{"compound": "AgSn4(PO4)6", "space_group": "P-1, No. 2", "method": "r²SCAN", "vibrational entropy (50 K) [J/(mol K)]": 49, "vibrational entropy (100 K) [J/(mol K)]": 164, "vibrational entropy (200 K) [J/(mol K)]": 399, "vibrational entropy (298 K) [J/(mol K)]": 602, "vibrational entropy (600 K) [J/(mol K)]": 1071, "vibrational entropy (1000 K) [J/(mol K)]": 1474}
{"compound": "SrIrIn2", "space_group": "Cmcm, No. 63", "method": "r²SCAN", "vibrational entropy (50 K) [J/(mol K)]": 27.6, "vibrational entropy (100 K) [J/(mol K)]": 74.4, "vibrational entropy (200 K) [J/(mol K)]": 136.0, "vibrational entropy (298 K) [J/(mol K)]": 174.4, "vibrational entropy (600 K) [J/(mol K)]": 243.2, "vibrational entropy (1000 K) [J/(mol K)]": 294.0}
{"compound": "GeSbS", "space_group": "Pnna, No. 52", "method": "r2SCAN+rVV10", "vibrational entropy (50 K) [J/(mol K)]": 17.7, "vibrational entropy (100 K) [J/(mol K)]": 42.0, "vibrational entropy (200 K) [J/(mol K)]": 80.4, "vibrational entropy (298 K) [J/(mol K)]": 106.8, "vibrational entropy (600 K) [J/(mol K)]": 156.9, "vibrational entropy (1000 K) [J/(mol K)]": 194.7}
{"compound": "double perovskite Sr2YBiO6", "method": "r²SCAN", "vibrational entropy (50 K) [J/(mol K)]": 19, "vibrational entropy (100 K) [J/(mol K)]": 69, "vibrational entropy (200 K) [J/(mol K)]": 167, "vibrational entropy (298 K) [J/(mol K)]": 244, "vibrational entropy (600 K) [J/(mol K)]": 401, "vibrational entropy (1000 K) [J/(mol K)]": 524}
{"compound": "TlAcI", "space_group": "R-3m", "method": "r2SCAN+rVV10", "vibrational entropy (50 K) [J/(mol K)]": 37.5, "vibrational entropy (100 K) [J/(mol K)]": 78.9, "vibrational entropy (200 K) [J/(mol K)]": 127.8, "vibrational entropy (298 K) [J/(mol K)]": 157.2, "vibrational entropy (600 K) [J/(mol K)]": 209.1, "vibrational entropy (1000 K) [J/(mol K)]": 247.2}
{"compound": "Sr4PdTi3O12", "space_group": "P-1, No. 2", "method": "r²SCAN", "vibrational entropy (50 K) [J/(mol K)]": 28, "vibrational entropy (100 K) [J/(mol K)]": 110, "vibrational entropy (200 K) [J/(mol K)]": 286, "vibrational entropy (298 K) [J/(mol K)]": 432, "vibrational entropy (600 K) [J/(mol K)]": 740, "vibrational entropy (1000 K) [J/(mol K)]": 984}
{"compound": "SiP2O7", "space_group": "P21/c", "method": "r²SCAN", "vibrational entropy (50 K) [J/(mol K)]": 2, "vibrational entropy (100 K) [J/(mol K)]": 15, "vibrational entropy (200 K) [J/(mol K)]": 61, "vibrational entropy (298 K) [J/(mol K)]": 109, "vibrational entropy (600 K) [J/(mol K)]": 233, "vibrational entropy (1000 K) [J/(mol K)]": 346}
{"compound": "AgMgInSe3", "space_group": "Cm, No. 8", "method": "r2SCAN+rVV10", "vibrational entropy (50 K) [J/(mol K)]": 48.0, "vibrational entropy (100 K) [J/(mol K)]": 104.4, "vibrational entropy (200 K) [J/(mol K)]": 187.8, "vibrational entropy (298 K) [J/(mol K)]": 243.0, "vibrational entropy (600 K) [J/(mol K)]": 344.4, "vibrational entropy (1000 K) [J/(mol K)]": 420.0}
{"compound": "SrY2O4", "space_group": "Fd-3m", "method": "r²SCAN", "vibrational entropy (50 K) [J/(mol K)]": 9.8, "vibrational entropy (100 K) [J/(mol K)]": 37.8, "vibrational entropy (200 K) [J/(mol K)]": 101.5, "vibrational entropy (298 K) [J/(mol K)]": 154.7, "vibrational entropy (600 K) [J/(mol K)]": 265.3, "vibrational entropy (1000 K) [J/(mol K)]": 351.4}
{"compound": "LaNiP", "space_group": "P63/mmc", "method": "r²SCAN", "vibrational entropy (50 K) [J/(mol K)]": 9.3, "vibrational entropy (100 K) [J/(mol K)]": 33.3, "vibrational entropy (200 K) [J/(mol K)]": 72.9, "vibrational entropy (298 K) [J/(mol K)]": 99.9, "vibrational entropy (600 K) [J/(mol K)]": 150.3, "vibrational entropy (1000 K) [J/(mol K)]": 188.1}
{"compound": "Cr2UO6", "space_group": "P-31m", "method": "r2SCAN+U", "vibrational entropy (50 K) [J/(mol K)]": 6.3, "vibrational entropy (100 K) [J/(mol K)]": 27.9, "vibrational entropy (200 K) [J/(mol K)]": 90.9, "vibrational entropy (298 K) [J/(mol K)]": 150.3, "vibrational entropy (600 K) [J/(mol K)]": 284.4, "vibrational entropy (1000 K) [J/(mol K)]": 394.2}
{"compound": "CaMn4Al8", "space_group": "I4/mmm, No. 139", "method": "r²SCAN", "vibrational entropy (50 K) [J/(mol K)]": 12, "vibrational entropy (100 K) [J/(mol K)]": 72, "vibrational entropy (200 K) [J/(mol K)]": 214, "vibrational entropy (298 K) [J/(mol K)]": 325, "vibrational entropy (600 K) [J/(mol K)]": 538, "vibrational entropy (1000 K) [J/(mol K)]": 701}
{"compound": "Hg4BeSe5", "space_group": "I-4", "method": "r2SCAN+rVV10", "vibrational entropy (50 K) [J/(mol K)]": 121, "vibrational entropy (100 K) [J/(mol K)]": 224, "vibrational entropy (200 K) [J/(mol K)]": 364, "vibrational entropy (298 K) [J/(mol K)]": 455, "vibrational entropy (600 K) [J/(mol K)]": 624, "vibrational entropy (1000 K) [J/(mol K)]": 750}
{"compound": "Mg2MoO4(SeO3)", "space_group": "P21, No. 4", "method": "r²SCAN", "vibrational entropy (50 K) [J/(mol K)]": 18, "vibrational entropy (100 K) [J/(mol K)]": 59, "vibrational entropy (200 K) [J/(mol K)]": 145, "vibrational entropy (298 K) [J/(mol K)]": 218, "vibrational entropy (600 K) [J/(mol K)]": 377, "vibrational entropy (1000 K) [J/(mol K)]": 509}
{"compound": "Ca2CoF6", "space_group": "P21/c, No. 14", "method": "r2SCAN+U", "vibrational entropy (50 K) [J/(mol K)]": 14.4, "vibrational entropy (100 K) [J/(mol K)]": 55.8, "vibrational entropy (200 K) [J/(mol K)]": 146.7, "vibrational entropy (298 K) [J/(mol K)]": 219.6, "vibrational entropy (600 K) [J/(mol K)]": 365.4, "vibrational entropy (1000 K) [J/(mol K)]": 477.0}
{"compound": "RbPO2F2", "space_group": "Pnma", "method": "r²SCAN", "vibrational entropy (50 K) [J/(mol K)]": 36.0, "vibrational entropy (100 K) [J/(mol K)]": 78.0, "vibrational entropy (200 K) [J/(mol K)]": 135.0, "vibrational entropy (298 K) [J/(mol K)]": 175.2, "vibrational entropy (600 K) [J/(mol K)]": 261.0, "vibrational entropy (1000 K) [J/(mol K)]": 331.8}
{"compound": "Ca2LaInSe4", "space_group": "P2/m, No. 10", "method": "r2SCAN+rVV10", "vibrational entropy (50 K) [J/(mol K)]": 48.0, "vibrational entropy (100 K) [J/(mol K)]": 132.8, "vibrational entropy (200 K) [J/(mol K)]": 252.8, "vibrational entropy (298 K) [J/(mol K)]": 328.8, "vibrational entropy (600 K) [J/(mol K)]": 465.6, "vibrational entropy (1000 K) [J/(mol K)]": 567.2}
{"compound": "Al2GeO4(OH)2", "space_group": "C2/c, No. 15", "method": "r²SCAN", "vibrational entropy (50 K) [J/(mol K)]": 3, "vibrational entropy (100 K) [J/(mol K)]": 19, "vibrational entropy (200 K) [J/(mol K)]": 72, "vibrational entropy (298 K) [J/(mol K)]": 128, "vibrational entropy (600 K) [J/(mol K)]": 266, "vibrational entropy (1000 K) [J/(mol K)]": 388}
{"compound": "Rb8I4Br3Cl", "space_group": "R-3m", "method": "r2SCAN+rVV10", "vibrational entropy (50 K) [J/(mol K)]": 221, "vibrational entropy (100 K) [J/(mol K)]": 450, "vibrational entropy (200 K) [J/(mol K)]": 712, "vibrational entropy (298 K) [J/(mol K)]": 869, "vibrational entropy (600 K) [J/(mol K)]": 1147, "vibrational entropy (1000 K) [J/(mol K)]": 1350}
{"compound": "Mo5B3", "space_group": "I4/mcm, No. 140", "method": "r²SCAN", "vibrational entropy (50 K) [J/(mol K)]": 5.6, "vibrational entropy (100 K) [J/(mol K)]": 35.2, "vibrational entropy (200 K) [J/(mol K)]": 105.6, "vibrational entropy (298 K) [J/(mol K)]": 164.0, "vibrational entropy (600 K) [J/(mol K)]": 288.0, "vibrational entropy (1000 K) [J/(mol K)]": 385.6}
{"compound": "BaLa2ZnS5", "space_group": "I4/mcm", "method": "r²SCAN", "vibrational entropy (50 K) [J/(mol K)]": 38.7, "vibrational entropy (100 K) [J/(mol K)]": 116.1, "vibrational entropy (200 K) [J/(mol K)]": 236.7, "vibrational entropy (298 K) [J/(mol K)]": 317.7, "vibrational entropy (600 K) [J/(mol K)]": 469.8, "vibrational entropy (1000 K) [J/(mol K)]": 583.2}
{"compound": "Ti2Si", "space_group": "P-62m, No. 189", "method": "r²SCAN", "vibrational entropy (50 K) [J/(mol K)]": 1.8, "vibrational entropy (100 K) [J/(mol K)]": 12.9, "vibrational entropy (200 K) [J/(mol K)]": 42.3, "vibrational entropy (298 K) [J/(mol K)]": 66.6, "vibrational entropy (600 K) [J/(mol K)]": 114.9, "vibrational entropy (1000 K) [J/(mol K)]": 152.4}
{"compound": "NaLuCl4", "space_group": "Pbcn, No. 60", "method": "r2SCAN+rVV10", "vibrational entropy (50 K) [J/(mol K)]": 34.8, "vibrational entropy (100 K) [J/(mol K)]": 88.2, "vibrational entropy (200 K) [J/(mol K)]": 170.4, "vibrational entropy (298 K) [J/(mol K)]": 225.6, "vibrational entropy (600 K) [J/(mol K)]": 327.0, "vibrational entropy (1000 K) [J/(mol K)]": 403.2}
{"compound": "Sr2Fe2OS2F2", "space_group": "I4/mmm, No. 139", "method": "r²SCAN", "vibrational entropy (50 K) [J/(mol K)]": 21.6, "vibrational entropy (100 K) [J/(mol K)]": 78.3, "vibrational entropy (200 K) [J/(mol K)]": 184.5, "vibrational entropy (298 K) [J/(mol K)]": 261.9, "vibrational entropy (600 K) [J/(mol K)]": 410.4, "vibrational entropy (1000 K) [J/(mol K)]": 523.8}